Cu2Ni in Cm was studied in r²SCAN, where its mean Bader charge (Ni) equals -0.06 e and its mean Bader charge (Cu) equals 0.03 e. C10H16N2S4 in P-1 was studied in r²SCAN, where its r2SCAN gap without the coupling equals 3.17 eV. Within HSE, AlGaBeSe4 in I-4 (biaxially strained by +0.8% in the (001) plane) is found to have a calculated smallest direct gap of 2.716 eV, an energy relative to the unstrained cell of 0.710 meV/atom and a mean in-plane stress, positive in tension of 0.625 GPa. Within r2SCAN+rVV10, the Bi2Ir(001) surface in P21/c (top layer Bi, then Bi and Ir) is found to have a surface energy of 1.1 J/m2. GaPtLa in Pnma was studied in r²SCAN, where its elastic constant (C11) equals 127 GPa, its elastic constant (C12) equals 71.8 GPa, its elastic constant (C13) equals 78.2 GPa, its elastic constant (C22) equals 154 GPa, its elastic constant (C23) equals 102 GPa and its elastic constant (C33) equals 129 GPa. Within r2SCAN+SOC, ZnRu2W in Fm-3m is found to have a density of states within about 0.2 eV of the Fermi level of 0.128 states/eV per atom. F on O's site next to P on Si's site in Si2N2O in Cmc21 was studied in r²SCAN, where its transition level above valence band (+2/+1) equals 1.26 eV, its transition level above valence band (+1/0) equals 1.67 eV and its transition level above valence band (0/-2) equals 4.54 eV. CuPtPdTi in I-4m2 was studied in r²SCAN (remark: metallic, and in good metals electrons carry most of the heat), where its bulk over shear modulus equals 2.40, its longitudinal sound speed equals 5.15 km/s, its transverse sound speed equals 2.66 km/s, its mean sound speed equals 2.98 km/s, its Debye temperature equals 367 K and its minimum lattice thermal conductivity equals 1.0 W/(m K). CuIr2Sc3 in P4/mmm was studied in PET-OMAD-S (machine-learned potential), where its formation energy equals -0.8 eV/atom. PdAgSb4 in P4/mmm was studied in TM, where its density of states within about 0.2 eV of the Fermi level equals 0.399 states/eV per atom. the 2D heterostructure BiOCl/GeH was studied in r2SCAN+rVV10 with HSE06 band edges, where its electron barrier from the lower sheet into the upper equals -1.50 eV. Within r²SCAN, Cu5Co in P4/mmm (+2.25% [001] uniaxial strain) is found to have a calculated band gap of 0.0 eV. Rb2CaCe2S6 in C2/m was studied in r2SCAN+rVV10, where its volume equals 30 Å³/atom. Within r²SCAN, Ra6TmAcB6O18 in R-3 is found to have a volume of 16 Å³/atom. Within r²SCAN, Mg3MnTa2N6 in C2/m is found to have a density of 7.54 g/cm³. HgPb6Se3Te4 in R3m was studied in GGA-PBEsol (remark: doubtful: the gap is so narrow that the bands may be inverted), where its mean electron effective mass equals 0.59 m_e. Within r2SCAN+U and HSE06, Mo2Sm2O7 in I41/a is found to have a highest polar longitudinal frequency of 666 cm-1. Within r²SCAN, the Ba0.5Nb0.5O1.27N0.32/4H-SiC insulator-semiconductor interface (remark: a learned potential made the glass) is found to have an insulator density of 4.60 g/cm³ and an insulator's optical permittivity of 3.68. Pt7SrBa2B2 in R-3m was studied in r²SCAN, where its plasma frequency equals 2.90 eV, its rms Fermi velocity equals 5.43 ×10⁵ m/s, its resistivity times mean free path equals 33.1 ×10⁻¹⁶ Ω m², its lowest plasma frequency equals 2.16 eV, its highest plasma frequency equals 4.00 eV and its resistivity times mean free path along best axis equals 19.1 ×10⁻¹⁶ Ω m². Na2LaYTe4 in P2/m was studied in r2SCAN + SOC, where its valence split off energy equals 0.84 eV, its valence spin splitting equals 0.00 meV, its valence spin splitting coefficient α equals 0.00 eV Å, its conduction spin splitting equals 0.00 meV and its conduction spin splitting coefficient α equals 0.00 eV Å. Within r2SCAN+U+rVV10, WCdF6 in C2/m is found to have an electron mass (along c) of 7.5 m_e. HfSc5 in C2/m was studied in r²SCAN, where its states at the Fermi level per eV per atom of its element (Sc 3d) equals 0.94 and its states at the Fermi level per eV per atom of its element (Hf 5d) equals 1.59. CoNiAgO4 in Pbcm (temperature: 300) was studied in HSE, where its share of the heat-carrying phonons' scattering that is by four-phonon collisions at 300 K by the Boltzmann equation in HSE06 equals 8.8 % and its free path beyond which half of the heat is carried at 300 K by the Boltzmann equation in HSE06 equals 57.7 nm. Within r2SCAN with HSE06 band edges, Sb on the Nb site (Sb_Nb) in ferroelectric NbLiO3 (remark: further charges may be stable; Its formation energy is below zero at every Fermi level, so either the crystal takes up this defect in bulk, or a competing phase that would limit it isn't listed) is found to have a transition level above valence band (+1/0) of 1.00 eV and a transition level below conduction band (+1/0) of 4.03 eV.